Computed values

crystal & symmetry & theory & result \\
\hline
Ti2MoIr & P4/mmm & r²SCAN & n(Ti 3d) per atom summed over filled states 2.8; occupied Ti 3d band center relative to the Fermi level -2.04 eV; n(Mo 4d) per atom summed over filled states 5.5; occupied Mo 4d band center relative to the Fermi level -1.78 eV; n(Ir 5d) per atom summed over filled states 7.9; occupied Ir 5d band center relative to the Fermi level -3.50 eV \\
titanium manganese germanide Ti6MnGe2 & P-62m, no. 189 & r²SCAN & n(Ti 3d) per atom summed over filled states 2.9; occupied Ti 3d band center relative to the Fermi level -1.40 eV; n(Mn 3d) per atom summed over filled states 5.9; occupied Mn 3d band center relative to the Fermi level -2.12 eV; n(Ge 4s) per atom summed over filled states 1.4; occupied Ge 4s band center relative to the Fermi level -8.98 eV \\
AgAuV2S4 & P-3m1 & r²SCAN & n(S 3p) per atom summed over filled states 4.5; centroid of the occupied S 3p PDOS (E_VBM = 0) -4.26 eV \\
rhodium gallium germanide RhGaGe & F-43m, no. 216 & r²SCAN & n(Ge 4s) per atom summed over filled states 1.4; occupied Ge 4s band center relative to the Fermi level -8.87 eV; n(Ge 4p) per atom summed over filled states 2.5; occupied Ge 4p band center relative to the Fermi level -3.79 eV \\
sodium iron fluoride Na6FeF8 & Immm, no. 71 & r2SCAN+U & n(Fe 3d) per atom summed over filled states 6.2; centroid of the occupied Fe 3d PDOS (E_VBM = 0) -3.39 eV; n(F 2p) per atom summed over filled states 5.8; centroid of the occupied F 2p PDOS (E_VBM = 0) -4.81 eV \\
CeP2O7 & P212121, no. 19 & r²SCAN & n(O 2p) per atom summed over filled states 4.9; centroid of the occupied O 2p PDOS (E_VBM = 0) -2.40 eV \\
Y2PS & P4/mmm & r²SCAN & n(Y 4d) per atom summed over filled states 2.1; n(P 3p) per atom summed over filled states 4.0; occupied P 3p band center relative to the Fermi level -3.34 eV; n(S 3p) per atom summed over filled states 4.7; occupied S 3p band center relative to the Fermi level -5.33 eV \\
intermetallic YZrSn & P4/nmm, no. 129 & r²SCAN & n(Sn 5p) per atom summed over filled states 3.2; occupied Sn 5p band center relative to the Fermi level -2.22 eV \\
intermetallic Ba3AgGa & C2/m, no. 12 & r²SCAN & n(Ba 5p) per atom summed over filled states 6.0; occupied Ba 5p band center relative to the Fermi level -14.49 eV; n(Ag 4d) per atom summed over filled states 9.9; occupied Ag 4d band center relative to the Fermi level -4.86 eV; n(Ga 4s) per atom summed over filled states 1.4; occupied Ga 4s band center relative to the Fermi level -5.86 eV \\
intermetallic Lu2Zn17 & R-3m, no. 166 & r²SCAN & n(Lu 5d) per atom summed over filled states 3.2; occupied Lu 5d band center relative to the Fermi level -2.36 eV; n(Lu 4f) per atom summed over filled states 14; occupied Lu 4f band center relative to the Fermi level -5.31 eV; n(Zn 3d) per atom summed over filled states 10; occupied Zn 3d band center relative to the Fermi level -7.86 eV \\
C14H14INO & P21, no. 4 & r2SCAN+rVV10 & n(N 2p) per atom summed over filled states 3.5; centroid of the occupied N 2p PDOS (E_VBM = 0) -5.99 eV; n(I 5p) per atom summed over filled states 5.0; centroid of the occupied I 5p PDOS (E_VBM = 0) -2.01 eV \\
CaGd2S2F4 & I4/mmm & r²SCAN & n(Gd 5d) per atom summed over filled states 1.5; centroid of the occupied Gd 5d PDOS (E_VBM = 0) -3.83 eV; n(Gd 4f) per atom summed over filled states 7.1; centroid of the occupied Gd 4f PDOS (E_VBM = 0) -4.22 eV; n(S 3p) per atom summed over filled states 4.7; centroid of the occupied S 3p PDOS (E_VBM = 0) -1.67 eV \\
LiGd2MoO6 & C2/m & r2SCAN+U & n(Gd 5d) per atom summed over filled states 1.2; centroid of the occupied Gd 5d PDOS (E_VBM = 0) -4.11 eV; n(Gd 4f) per atom summed over filled states 7.1; centroid of the occupied Gd 4f PDOS (E_VBM = 0) -4.00 eV; n(Mo 4d) per atom summed over filled states 3.5; centroid of the occupied Mo 4d PDOS (E_VBM = 0) -4.95 eV \\
manganese iron zinc nitride Mn2FeZnN & P4/mmm, no. 123 & r²SCAN & n(Mn 3d) per atom summed over filled states 5.7; occupied Mn 3d band center relative to the Fermi level -3.07 eV; n(Fe 3d) per atom summed over filled states 6.7; occupied Fe 3d band center relative to the Fermi level -2.84 eV; n(Zn 3d) per atom summed over filled states 10; occupied Zn 3d band center relative to the Fermi level -7.63 eV \\
Pa2O2SeS2 & R-3m, no. 166 & r2SCAN+rVV10 & n(Pa 6d) per atom summed over filled states 2.0; centroid of the occupied Pa 6d PDOS (E_VBM = 0) -4.24 eV; n(Pa 5f) per atom summed over filled states 1.6; centroid of the occupied Pa 5f PDOS (E_VBM = 0) -2.63 eV; n(O 2p) per atom summed over filled states 4.5; centroid of the occupied O 2p PDOS (E_VBM = 0) -4.82 eV \\
lutetium nickel telluride Lu7Ni2Te2 & Imm2, no. 44 & r²SCAN & n(Te 5s) per atom summed over filled states 1.6; occupied Te 5s band center relative to the Fermi level -12.52 eV; n(Te 5p) per atom summed over filled states 4.4; occupied Te 5p band center relative to the Fermi level -4.21 eV \\
barium chromium neptunium oxide Ba3Cr2NpO9 & P-3m1, no. 164 & r2SCAN+U & n(Np 5f) per atom summed over filled states 3.6; centroid of the occupied Np 5f PDOS (E_VBM = 0) -2.61 eV; n(O 2p) per atom summed over filled states 5.0; centroid of the occupied O 2p PDOS (E_VBM = 0) -2.87 eV \\
intermetallic Zr13In3 & Amm2, no. 38 & r²SCAN & n(Zr 4d) per atom summed over filled states 3.1; occupied Zr 4d band center relative to the Fermi level -1.32 eV; n(In 5s) per atom summed over filled states 1.1; occupied In 5s band center relative to the Fermi level -6.05 eV; n(In 5p) per atom summed over filled states 2.4; occupied In 5p band center relative to the Fermi level -2.26 eV \\
intermetallic YAgAu4Al2 & R-3m, no. 166 & r²SCAN & n(Y 4d) per atom summed over filled states 2.0; occupied Y 4d band center relative to the Fermi level -2.60 eV; n(Ag 4d) per atom summed over filled states 9.8; occupied Ag 4d band center relative to the Fermi level -4.86 eV; n(Au 5d) per atom summed over filled states 9.6; occupied Au 5d band center relative to the Fermi level -5.15 eV \\
intermetallic Sr2RhGa3 & P63/mmc, no. 194 & r²SCAN & n(Rh 4d) per atom summed over filled states 8.5; occupied Rh 4d band center relative to the Fermi level -2.17 eV; n(Ga 4s) per atom summed over filled states 1.3; occupied Ga 4s band center relative to the Fermi level -6.09 eV; n(Ga 4p) per atom summed over filled states 2.5; occupied Ga 4p band center relative to the Fermi level -2.41 eV \\
Rb2BaCdBi2 & Pmc21 & r2SCAN+rVV10 & n(Bi 6s) per atom summed over filled states 1.8; centroid of the occupied Bi 6s PDOS (E_VBM = 0) -9.93 eV; n(Bi 6p) per atom summed over filled states 4.7; centroid of the occupied Bi 6p PDOS (E_VBM = 0) -1.18 eV \\
intermetallic La2Mg6Ag & C2/m, no. 12 & r²SCAN & n(La 5d) per atom summed over filled states 3.1; occupied La 5d band center relative to the Fermi level -1.19 eV; n(La 4f) per atom summed over filled states 0.1; occupied La 4f band center relative to the Fermi level -0.81 eV; n(Ag 4d) per atom summed over filled states 9.9; occupied Ag 4d band center relative to the Fermi level -5.34 eV \\
NpH3F9 & Cc, no. 9 & r2SCAN+rVV10 & n(F 2p) per atom summed over filled states 5.3; centroid of the occupied F 2p PDOS (E_VBM = 0) -2.73 eV \\
intermetallic La3Ni8Zn & R3m, no. 160 & r²SCAN & n(Zn 3d) per atom summed over filled states 9.9; occupied Zn 3d band center relative to the Fermi level -7.44 eV \\